{"compound": "NbRuIr₂", "space_group": "P4/mmm, no. 123", "method": "PET-MAD-S 1.6 (machine-learned potential)", "cell volume (Z = 1) [Å³]": 58.95, "volume per atom [Å³]": 14.74}